Calculated properties

| Compound | Space group | System | Theory | Result |
|---|---|---|---|---|
| La3CuSnSe7 | P63 | absolute temperature 600 K | r2SCAN+rVV10 | cubic-to-harmonic force ratio in percent at classical thermal displacements 26; four-phonon percentage of the total scattering rate of heat-carrying phonons 9; coherences' conductivity κ_C as a percentage of total lattice thermal conductivity 29 |
| YMgScS4 | Imma | at 600 K | r²SCAN | cubic-to-harmonic force ratio in percent at classical thermal displacements 27; four-phonon percentage of the total scattering rate of heat-carrying phonons 11; coherences' conductivity κ_C as a percentage of total lattice thermal conductivity 9 |
| RbSn4S8 | C2/m | absolute temperature 600 K | r2SCAN+rVV10 | cubic-to-harmonic force ratio in percent at classical thermal displacements 27; four-phonon percentage of the total scattering rate of heat-carrying phonons 14; coherences' conductivity κ_C as a percentage of total lattice thermal conductivity 15 |
| RbLiHfS3 | Cmcm | absolute temperature 300 K | r²SCAN | cubic-to-harmonic force ratio in percent at classical thermal displacements 21; four-phonon percentage of the total scattering rate of heat-carrying phonons 11; coherences' conductivity κ_C as a percentage of total lattice thermal conductivity 6 |
| GdBiO3 | R-3 | absolute temperature 300 K | r²SCAN | cubic-to-harmonic force ratio in percent at classical thermal displacements 16; four-phonon percentage of the total scattering rate of heat-carrying phonons 10; coherences' conductivity κ_C as a percentage of total lattice thermal conductivity 15 |
| AlTa3(PO4)6 | R3 | absolute temperature 300 K | r²SCAN | cubic-to-harmonic force ratio in percent at classical thermal displacements 13 |
| CaAlSiN3 | P21 | at 600 K | r²SCAN | cubic-to-harmonic force ratio in percent at classical thermal displacements 18; four-phonon percentage of the total scattering rate of heat-carrying phonons 7; coherences' conductivity κ_C as a percentage of total lattice thermal conductivity 6 |
| monoclinic aluminum niobate | - | absolute temperature 600 K | r²SCAN | cubic-to-harmonic force ratio in percent at classical thermal displacements 17; four-phonon percentage of the total scattering rate of heat-carrying phonons 7; coherences' conductivity κ_C as a percentage of total lattice thermal conductivity 9 |
| CuNiFe4O8 | C2/m | absolute temperature 600 K | r2SCAN+U | cubic-to-harmonic force ratio in percent at classical thermal displacements 25; four-phonon percentage of the total scattering rate of heat-carrying phonons 9; coherences' conductivity κ_C as a percentage of total lattice thermal conductivity 8 |
| MgFe2O4 (magnesium ferrite) | Fd-3m | absolute temperature 300 K | r2SCAN+U | cubic-to-harmonic force ratio in percent at classical thermal displacements 16; four-phonon percentage of the total scattering rate of heat-carrying phonons 5; coherences' conductivity κ_C as a percentage of total lattice thermal conductivity 3 |
| MgS | R3m | at 300 K | r²SCAN | cubic-to-harmonic force ratio in percent at classical thermal displacements 21; four-phonon percentage of the total scattering rate of heat-carrying phonons 12; coherences' conductivity κ_C as a percentage of total lattice thermal conductivity 1 |
| SnO(SO4) | C2/c | at 300 K | r²SCAN | cubic-to-harmonic force ratio in percent at classical thermal displacements 13 |
| yavapaiite-type BaGe(PO4)2 | - | absolute temperature 300 K | r²SCAN | cubic-to-harmonic force ratio in percent at classical thermal displacements 13; four-phonon percentage of the total scattering rate of heat-carrying phonons 17; coherences' conductivity κ_C as a percentage of total lattice thermal conductivity 7 |
| LaY3Se6 | P21/m | absolute temperature 600 K | r2SCAN+rVV10 | cubic-to-harmonic force ratio in percent at classical thermal displacements 25; four-phonon percentage of the total scattering rate of heat-carrying phonons 9; coherences' conductivity κ_C as a percentage of total lattice thermal conductivity 21 |
| Al3BC3 | P63cm | absolute temperature 600 K | r²SCAN | cubic-to-harmonic force ratio in percent at classical thermal displacements 19; four-phonon percentage of the total scattering rate of heat-carrying phonons 9; coherences' conductivity κ_C as a percentage of total lattice thermal conductivity 7 |
| AlPO4 | I-4 | at 300 K | r²SCAN | cubic-to-harmonic force ratio in percent at classical thermal displacements 13 |
| CdGa4Sb4S | R3m | absolute temperature 600 K | r2SCAN+rVV10 | cubic-to-harmonic force ratio in percent at classical thermal displacements 26; four-phonon percentage of the total scattering rate of heat-carrying phonons 28; coherences' conductivity κ_C as a percentage of total lattice thermal conductivity 2 |
| BiRuO4 | C2/c | at 600 K | r²SCAN | cubic-to-harmonic force ratio in percent at classical thermal displacements 21; four-phonon percentage of the total scattering rate of heat-carrying phonons 16; coherences' conductivity κ_C as a percentage of total lattice thermal conductivity 21 |
| LaCoSeO6 | P312 | absolute temperature 600 K | r2SCAN+U | cubic-to-harmonic force ratio in percent at classical thermal displacements 17; four-phonon percentage of the total scattering rate of heat-carrying phonons 8; coherences' conductivity κ_C as a percentage of total lattice thermal conductivity 7 |
| monoclinic zinc metasilicate pyroxene | - | absolute temperature 300 K | r²SCAN | cubic-to-harmonic force ratio in percent at classical thermal displacements 13; four-phonon percentage of the total scattering rate of heat-carrying phonons 18; coherences' conductivity κ_C as a percentage of total lattice thermal conductivity 18 |
| K2PaSe3 | C2/m | absolute temperature 300 K | r2SCAN+rVV10 | cubic-to-harmonic force ratio in percent at classical thermal displacements 21; four-phonon percentage of the total scattering rate of heat-carrying phonons 9; coherences' conductivity κ_C as a percentage of total lattice thermal conductivity 7 |
| Ba3MgNb2O9 | P-3m1 | at 600 K | r²SCAN | cubic-to-harmonic force ratio in percent at classical thermal displacements 19; four-phonon percentage of the total scattering rate of heat-carrying phonons 11; coherences' conductivity κ_C as a percentage of total lattice thermal conductivity 25 |
| Sr(VO)2(PO4)2 | Fdd2 | absolute temperature 600 K | r2SCAN+U | cubic-to-harmonic force ratio in percent at classical thermal displacements 19; four-phonon percentage of the total scattering rate of heat-carrying phonons 14; coherences' conductivity κ_C as a percentage of total lattice thermal conductivity 27 |
| sulvanite-type copper tantalum sulfide | - | absolute temperature 600 K | r²SCAN | cubic-to-harmonic force ratio in percent at classical thermal displacements 25; four-phonon percentage of the total scattering rate of heat-carrying phonons 19; coherences' conductivity κ_C as a percentage of total lattice thermal conductivity 5 |